Ba2CuF6 (#64) was studied in r2SCAN, where its E_hull equals 0.0 meV per atom, its cohesive energy of the solid equals 4.91 eV per atom and its calculated density equals 5.51 g/cm³.
HfFeSi (P-62m) was studied in r2SCAN, where its E_f equals -0.7 eV per atom.
Within r²SCAN+rVV10, Hf2S6Te (#12) (temp. 300 K) is found to have a κ-weighted median phonon group velocity for transport along the least conductive direction of 1.7 km/s and a median lifetime of heat-carrying phonons along the direction of lowest thermal conductivity of 38 ps.
CInTaTi (#164) was studied in r2SCAN, where its imaginary part of the dielectric constant due to interband transitions at 0.5 eV equals 51, its imaginary part of the dielectric constant due to interband transitions at 0.75 eV equals 34, its imaginary part of the dielectric constant due to interband transitions at 1 eV equals 32, its imaginary part of the dielectric constant due to interband transitions at 1.25 eV equals 31, its imaginary part of the dielectric constant due to interband transitions at 1.5 eV equals 28 and its imaginary part of the dielectric constant due to interband transitions at 2 eV equals 18.
Within r²SCAN+rVV10, I41/amd Sn(100) on Fm-3m CaF2(111) (remark: this method failed a lab check: work of separation) is found to have a separation work of 0.289 J m⁻².
Within r2SCAN, CKN6O2 (#2) is found to have a K 3p PDOS per atom integrated over occupied states of 6.0, a centre of gravity of the occupied K 3p states with respect to the top of the valence band of -11.21 eV, a C 2p PDOS per atom integrated over occupied states of 2.3, a centre of gravity of the occupied C 2p states with respect to the top of the valence band of -6.29 eV, an O 2p PDOS per atom integrated over occupied states of 4.5 and a centre of gravity of the occupied O 2p states with respect to the top of the valence band of -2.83 eV.
Within PBEsol, a neutral tantalum vacancy defect (site 2 of 2) in C4HfTa3 (#139) (32-atom supercell, referenced to the pure elements) is found to have a ΔEf of 5.4 eV.
Within r2SCAN, HfO9Ra3Sn2 (#164) is found to have an O 2p PDOS per atom integrated over occupied states of 5.2 and a centre of gravity of the occupied O 2p states with respect to the top of the valence band of -1.57 eV.
Within r²SCAN+rVV10 with HSE06 band edges, the hexagonal Cr2AlC(0001)/hexagonal Ca5P3O12F(0001) interface (remark: this method failed a lab check: a barrier's change between two metals on one substrate) is found to have an n-SBH of 3.12 eV and a p-SBH of 4.42 eV.
GaGeN2Ti4(11-20) (#187) (film thickness 4.5 Å) was studied in HSE06, where its calculated energy gap equals 0.0 eV.
CuI6ORu2 (#13) was studied in r²SCAN+rVV10 (remark: the magnetic order is undecided), where its magnetic moment per atom equals 0.1 Bohr magnetons per atom.
Within r2SCAN, Ga3Ni2Ru (#123) is found to have a DOS within ~0.2 eV of EF of 0.350 states/eV per atom.